DFT results

Sc3Ru3SiAs2 in P-62m by r²SCAN => lightness (L*) 75, CIELAB a* 2, CIELAB b* 1, C*ab 2